Computed values

BLYP run on MnNiF6 (space group R-3) finished: net magnetic moment = 0.62 μB/atom; vs experiment: saturation moment per atom 0.569 μB (LiSbF6 type, 4.2 K, magnetization vs 1/H)